DFT results

Within r²SCAN, orthorhombic AgAl2F7 (Imma) is found to have a net moment of 0.00 μB/formula unit. monoclinic GdLaP10 (P2_1/m) was studied in PBE+U (remark: another spin order may be lower), where its magnetic moment equals 7.01 μB/formula unit. Within r²SCAN, orthorhombic BaCaThO4 (Pmc2_1) is found to have a net moment m per formula unit of 0.00 Bohr magnetons. alpha-PbO2-type calcium chloride was studied in r²SCAN, where its total spin moment equals 0.00 μB per formula unit.